## Ba2Zn2Sn3 in Cmcm, no. 63
r²SCAN results
width of the hyperbolic region: 0.00 eV
average interband dielectric loss factor ε″ over the 800–2500 nm band: 22